Crystal	Space group	System	Functional	Remark	Result
half-Heusler ZrRhBi	-	electron transport	r2SCAN with spin–orbit coupling	The undoped crystal's own electrons and holes change the coefficient by 10 μV/K or more up to 10¹⁸ per cm³ at 900 K, and the second set's often at heavier doping and lower temperature too. Those values hang on the gap, and on giving electrons and holes the same relaxation time. HSE06 gives these bands a gap of 1.25 eV	300 K Seebeck coefficient when doped to 1e+18 carriers per cubic centimeter -682 μV/K; 300 K Seebeck coefficient when doped to 1e+19 carriers per cubic centimeter -484 μV/K; 300 K Seebeck coefficient when doped to 1e+20 carriers per cubic centimeter -287 μV/K; 300 K Seebeck coefficient when doped to 1e+21 carriers per cubic centimeter -107 μV/K
Ti₂TlC MAX phase	-	electron transport	HSE06 with spin–orbit coupling	-	300 K Seebeck coefficient when doped to 1e+18 carriers per cubic centimeter 9 μV/K; 300 K Seebeck coefficient when doped to 1e+19 carriers per cubic centimeter 9 μV/K; 300 K Seebeck coefficient when doped to 1e+20 carriers per cubic centimeter 9 μV/K; 300 K Seebeck coefficient when doped to 1e+21 carriers per cubic centimeter 9 μV/K
anduoite (ruthenium diarsenide)	-	electron transport	HSE06 with spin–orbit coupling	-	300 K Seebeck coefficient when doped to 1e+18 carriers per cubic centimeter -507 μV/K; 300 K Seebeck coefficient when doped to 1e+19 carriers per cubic centimeter -311 μV/K; 300 K Seebeck coefficient when doped to 1e+20 carriers per cubic centimeter -133 μV/K; 300 K Seebeck coefficient when doped to 1e+21 carriers per cubic centimeter -35 μV/K
SrCaGeS₄	#11	electron transport	HSE06 with spin–orbit coupling	-	300 K Seebeck coefficient when doped to 1e+18 carriers per cubic centimeter -480 μV/K; 300 K Seebeck coefficient when doped to 1e+19 carriers per cubic centimeter -286 μV/K; 300 K Seebeck coefficient when doped to 1e+20 carriers per cubic centimeter -123 μV/K; 300 K Seebeck coefficient when doped to 1e+21 carriers per cubic centimeter -64 μV/K
La₂Ag₂O₂SeS	#99	positive charge carriers (holes)	r2SCAN with spin–orbit coupling	-	300 K Seebeck coefficient when doped to 1e+18 carriers per cubic centimeter 480 μV/K; 300 K Seebeck coefficient when doped to 1e+19 carriers per cubic centimeter 289 μV/K; 300 K Seebeck coefficient when doped to 1e+20 carriers per cubic centimeter 142 μV/K; 300 K Seebeck coefficient when doped to 1e+21 carriers per cubic centimeter 50 μV/K
Cd4BeS5	I-4	electrons	HSE06 with spin–orbit coupling	-	300 K Seebeck coefficient when doped to 1e+18 carriers per cubic centimeter -290 μV/K; 300 K Seebeck coefficient when doped to 1e+19 carriers per cubic centimeter -118 μV/K; 300 K Seebeck coefficient when doped to 1e+20 carriers per cubic centimeter -31 μV/K
ordered Mg₀.₂₅Zn₀.₇₅S	#121	positive charge carriers (holes)	HSE06 with spin–orbit coupling	-	300 K Seebeck coefficient when doped to 1e+18 carriers per cubic centimeter 590 μV/K; 300 K Seebeck coefficient when doped to 1e+19 carriers per cubic centimeter 394 μV/K; 300 K Seebeck coefficient when doped to 1e+20 carriers per cubic centimeter 211 μV/K; 300 K Seebeck coefficient when doped to 1e+21 carriers per cubic centimeter 77 μV/K
Bi₄V₂O₁₁ (bismuth vanadium oxide)	#2	electron transport	r2SCAN with spin–orbit coupling	-	300 K Seebeck coefficient when doped to 1e+18 carriers per cubic centimeter -564 μV/K; 300 K Seebeck coefficient when doped to 1e+19 carriers per cubic centimeter -369 μV/K; 300 K Seebeck coefficient when doped to 1e+20 carriers per cubic centimeter -200 μV/K; 300 K Seebeck coefficient when doped to 1e+21 carriers per cubic centimeter -66 μV/K
tetragonal Ruddlesden-Popper Sr₃Hf₂O₇	-	positive charge carriers (holes)	r2SCAN with spin–orbit coupling	-	300 K Seebeck coefficient when doped to 1e+18 carriers per cubic centimeter 634 μV/K; 300 K Seebeck coefficient when doped to 1e+19 carriers per cubic centimeter 436 μV/K; 300 K Seebeck coefficient when doped to 1e+20 carriers per cubic centimeter 245 μV/K; 300 K Seebeck coefficient when doped to 1e+21 carriers per cubic centimeter 116 μV/K
BeSiAsP	#24	electron transport	HSE06 with spin–orbit coupling	-	300 K Seebeck coefficient when doped to 1e+18 carriers per cubic centimeter -366 μV/K; 300 K Seebeck coefficient when doped to 1e+19 carriers per cubic centimeter -182 μV/K; 300 K Seebeck coefficient when doped to 1e+20 carriers per cubic centimeter -71 μV/K
NbVO₅ (niobium vanadium oxide)	#129	electron transport	r2SCAN with spin–orbit coupling	-	300 K Seebeck coefficient when doped to 1e+18 carriers per cubic centimeter -588 μV/K; 300 K Seebeck coefficient when doped to 1e+19 carriers per cubic centimeter -391 μV/K; 300 K Seebeck coefficient when doped to 1e+20 carriers per cubic centimeter -202 μV/K; 300 K Seebeck coefficient when doped to 1e+21 carriers per cubic centimeter -49 μV/K
chalcopyrite magnesium silicon nitride	-	positive charge carriers (holes)	r2SCAN with spin–orbit coupling	-	300 K Seebeck coefficient when doped to 1e+18 carriers per cubic centimeter 698 μV/K; 300 K Seebeck coefficient when doped to 1e+19 carriers per cubic centimeter 500 μV/K; 300 K Seebeck coefficient when doped to 1e+20 carriers per cubic centimeter 307 μV/K; 300 K Seebeck coefficient when doped to 1e+21 carriers per cubic centimeter 146 μV/K